Simulation summary

We ran MACE-MPA-0 (machine-learned potential) on intermetallic Ti<sub>3</sub>Pb (space group Pm-3n) and found that its volume of the conventional unit cell (Z = 2) is 148.1 Å³.

When Sc<sub>8</sub>Sn<sub>2</sub>Se<sub>3</sub>S<sub>3</sub> (space group C2/m) is calculated with HSE06, the volume of the conventional unit cell is 654.9 Å³ and the number of atoms in the cell is 32.

We ran AM05 on strontium nickel ruthenium germanide (SrNiRuGe<sub>2</sub>) (space group I-4m2) and found that its volume of the conventional unit cell (10 atoms) is 179.9 Å³.

We ran r²SCAN on SmCr2B6 (space group Immm) and found that its volume of the conventional unit cell (Z = 2) is 168.7 Å³.

When LaLi5F8 (space group I-4m2) is calculated with optB88-vdW, the volume of the conventional unit cell is 316.8 Å³, the number of formula units Z is 2 and the volume per atom is 11.31 Å³.

When niobium gallium arsenide (Nb<sub>5</sub>GaAs<sub>2</sub>) (space group I4/mcm) is calculated with r²SCAN, the volume of the conventional unit cell (32 atoms) is 529.6 Å³ and the volume per atom is 16.55 Å³.

We ran SevenNet-l3i5 (machine-learned potential) on indium copper selenide (InCuSe) (space group Cmme) and found that its volume of the conventional unit cell is 385.6 Å³ and its number of formula units Z is 4.

When tantalum titanium oxide (TaTiO<sub>4</sub>) (space group Cmmm) is calculated with PBE, the volume of the conventional unit cell (12 atoms) is 137.5 Å³ and the volume per atom is 11.46 Å³.

When NiVSiO<sub>5</sub> (space group Cc) is calculated with r2SCAN+U, the volume of the conventional unit cell (32 atoms) is 353.3 Å³.

We ran r²SCAN on niobium molybdenum carbide (Nb<sub>4</sub>Mo<sub>2</sub>C<sub>5</sub>) (space group C2/m) and found that its volume of the conventional unit cell is 261.1 Å³ and its number of formula units Z is 2.

We ran r²SCAN on NaMgAs (space group P4/nmm) and found that its volume of the conventional unit cell (6 atoms) is 136.4 Å³.

We ran r²SCAN on intermetallic ScZr<sub>3</sub>Co<sub>2</sub> (space group Pmc2<sub>1</sub>) and found that its volume of the conventional unit cell is 228.7 Å³, its number of atoms in the cell is 12 and its volume per atom is 19.06 Å³.

We ran r²SCAN on CH (space group P-3m1) and found that its volume of the conventional unit cell is 27.12 Å³ and its number of formula units Z is 2.

We ran PBEsol on magnesium zinc oxide (Mg<sub>3</sub>ZnO<sub>4</sub>) (space group Cmmm) and found that its volume of the conventional unit cell is 151.0 Å³, its number of formula units Z is 2 and its volume per atom is 9.435 Å³.

When intermetallic Y<sub>3</sub>PdAg<sub>2</sub>In<sub>3</sub> (space group P-6) is calculated with r²SCAN, the volume of the conventional unit cell (9 atoms) is 203.9 Å³.

When thorium hafnium oxide (Th<sub>3</sub>HfO<sub>8</sub>) (space group P2<sub>1</sub>/c) is calculated with r²SCAN, the volume of the conventional unit cell (48 atoms) is 678.7 Å³.

We ran LDA on Nb<sub>2</sub>AsP (space group Imm2) and found that its volume of the conventional unit cell (8 atoms) is 128.1 Å³ and its volume per atom is 16.02 Å³.

When tin silicide (SnSi<sub>7</sub>) (space group P-43m) is calculated with LAK, the volume of the conventional unit cell (8 atoms) is 177.2 Å³.

When intermetallic NbCo<sub>2</sub> (space group Fd-3m) is calculated with PBEsol, the volume of the conventional unit cell (24 atoms) is 292.5 Å³.

We ran r²SCAN on technetium silver fluoride (TcAgF<sub>6</sub>) (space group R-3) (remark: doubtful: two programs disagree under PBEsol) and found that its volume of the conventional unit cell (hexagonal axes, 24 atoms) is 340.9 Å³.

We ran SevenNet-l3i5 (machine-learned potential) on intermetallic TiIr<sub>7</sub> (space group Fm-3m) and found that its volume of the conventional unit cell (Z = 4) is 461.4 Å³.

When t-tellurium is calculated with PBE, the volume of the conventional unit cell (3 atoms) is 103.9 Å³.

We ran rigid-ion Morse (force field) on Zr<sub>3</sub>GeO<sub>8</sub> (space group I-42m) and found that its volume of the conventional unit cell (Z = 2) is 265.9 Å³.

We ran r²SCAN on Al2NP (space group P3m1) and found that its volume of the conventional unit cell is 59.78 Å³ and its number of formula units Z is 1.